Simulation summary

formula & symmetry & theory & remark & result \\
\hline
Ti$_{3}$VC$_{2}$N$_{2}$ & Cmmm & DFT (PBEsol) & - & unit-cell volume 148.6 Å³; number of atoms in the cell 16 \\
Co$_{2}$GePd$_{2}$Si$_{5}$ & P4mm & MACE-MPA-0 (machine-learned potential) & doubtful: it relaxed to a cell whose proportions differ from the given one's by over 8% & unit-cell volume 133.2 Å³; number of formula units Z 1 \\
cristobalite-type BPO$_{4}$ & I$\bar{4}$ & DFT-LDA & - & unit-cell volume 121.7 Å³; number of atoms in the cell 12 \\
Sr$_{4}$GeTeSe$_{4}$ & I4/m & N12 & - & unit-cell volume 594.5 Å³; number of formula units Z 2; volume per atom 29.72 Å³ \\
InGaPAs & R3m & SevenNet-l3i5 (machine-learned potential) & - & unit-cell volume (hexagonal axes) 300.5 Å³; number of formula units Z 3; volume per atom 25.04 Å³ \\
PtGeO$_{4}$ & Cmmm & r2SCAN meta-GGA & - & unit-cell volume (Z = 2) 121.4 Å³ \\
Hg$_{3}$Zn$_{4}$Te$_{7}$ & Cm & Stillinger-Weber (force field) & - & unit-cell volume (Z = 2) 855.3 Å³ \\
ZrTiN2O & Cm & DFT (PBEsol) & - & unit-cell volume (30 atoms) 325.0 Å³ \\
VSe & Cmcm & PET-OMat-S (machine-learned potential) & doubtful: it relaxed to a cell whose proportions differ from the given one's by over 8% & unit-cell volume (Z = 4) 143.5 Å³ \\
AlNi & R$\bar{3}$m & DFT (PBEsol) & - & unit-cell volume (hexagonal axes) 73.46 Å³; number of formula units Z 3 \\
Sr$_{7}$CaHf$_{8}$O$_{24}$ & Pm$\bar{3}$m & DFT (PBE) & - & unit-cell volume 565.1 Å³; number of formula units Z 1 \\
HgSi$_{2}$O$_{5}$ & C2 & r2SCANh & - & unit-cell volume (Z = 2) 254.1 Å³ \\